Task: estimate the r2SCAN result for HfTaSi2As2 in P4mm.
Answer: reflectivity for light of wavelength 450 nm 51 %, reflectivity for light of wavelength 550 nm 46 %, reflectivity for light of wavelength 633 nm 43 % and reflectivity for light of wavelength 650 nm 42 %

Q: What does r2SCAN give for La3NiN in Pnma?
A: The 5d orbital population per La atom (occupied states) is 2.0, the normalized first moment of the occupied La 5d projected density of states about EF is -1.74 eV, the 4f orbital population per La atom (occupied states) is 0.2, the normalized first moment of the occupied La 4f projected density of states about EF is -1.78 eV, the 3d orbital population per Ni atom (occupied states) is 8.8 and the normalized first moment of the occupied Ni 3d projected density of states about EF is -1.86 eV.

Task: estimate the r2SCAN+rVV10 result for amorphous Se26Si47Te27 (remark: a learned potential made the glass; this method failed its lab check; its conductivities tend to be low).
Answer: harmonic (Allen-Feldman) thermal conductivity at 600 K 0.160 W/mK

Task: estimate the r2SCAN result for an iron dopant on an indium site in In2BP3 in I-4m2 (1 in every 10 substituted).
Answer: computed maximum gap around the Fermi energy 0.275 eV and computed E_LUMO − E_HOMO 0.275 eV